According to r²SCAN+rVV10, PtSeO5 in P-1, triclinic has a conventional cell volume (Z = 4) of 362.9 Å³ and a volume per atom of 12.96 Å³. According to MACE-MPA-0 (machine-learned potential), NaLa2InTe4 in P2/m, monoclinic has a conventional cell volume of 297.0 Å³ and a number of formula units Z of 1.